{"formula": "Sr6Ag16N", "sg": "Im-3m", "xc": "r2SCAN", "occupation n_4d per Ag atom": 9.9, "mean energy of the filled silver 4d states measured from the Fermi level [eV]": -4.97, "occupation n_2p per N atom": 4.8, "mean energy of the filled nitrogen 2p states measured from the Fermi level [eV]": -2.12}